| Compound | Symmetry | System | Theory | Theoretical band-gap energy [eV] | expt. |
|---|---|---|---|---|---|
| Cu2CdSiS4 | Pmn21 | at 7.5 GPa | r²SCAN | 1.78 | Cu2CdSiS4 (orthorhombic, Pmn21) at ambient pressure: band gap = 2.45 eV |